DFT results

## Na₃TlTe₃ [Pm3̄m, no. 221]
MACE-MPA-0 (machine-learned potential) results
unit cell volume: 255.8 Å³
number of formula units Z: 1

## CoSi [Fm3̄m, no. 225]
DFT (PBE) results
unit cell volume (Z = 4): 101.4 Å³
volume per atom: 12.68 Å³